DFT results

Q: What does HSE give for Al$_{8}$Mg$_{7}$PbO$_{8}$N$_{8}$ [#1]?
A: The net magnetic moment is 0.00 μB per formula unit.

Task: estimate the r²SCAN result for Sn$_{2}$HfO$_{6}$ [#136].
Answer: net magnetic moment 0.00 μB per formula unit

Task: estimate the r²SCAN+rVV10 result for ilmenite magnesium metastannate.
Answer: net magnetic moment 0.00 μB per formula unit

Q: What does r²SCAN give for Li3TlHg2Te4 [P-3m1]?
A: The net magnetic moment is 0.00 μB per formula unit.

Q: What does r²SCAN give for NiAg$_{2}$Sr$_{2}$O$_{2}$Se$_{2}$ [#139] (remark: other calculations of this phase find no net moment)?
A: The net magnetic moment is 1.72 μB per formula unit.

Q: What does r²SCAN+U give for Ni$_{2}$BaF$_{6}$ [#162] (remark: the magnetic order is undecided)?
A: The net magnetic moment is 4.00 μB per formula unit.

Task: estimate the r²SCAN result for TcCo4Sn6 [I-42m].
Answer: net magnetic moment 0.00 μB per formula unit

Task: estimate the BEEF-vdW result for spinel V$_{2}$MnO$_{4}$.
Answer: net magnetic moment 1.00 μB per formula unit

Q: What does r²SCAN+rVV10 give for Fe3PdPtNi7 [Pmmm] (remark: another spin order may be lower)?
A: The net magnetic moment is 15.39 μB per formula unit.

Task: estimate the r²SCAN result for Mg2Nb5Ir5Zn3Sb2 [Imm2].
Answer: net magnetic moment 0.00 μB per formula unit

Task: estimate the LDA+SOC result for Mn2NiSn [P4/mmm] (remark: another spin order may be lower).
Answer: net magnetic moment 6.03 μB per formula unit

Q: What does r²SCAN give for CuGe2N3 [Cmc21]?
A: The net magnetic moment is 0.00 μB per formula unit.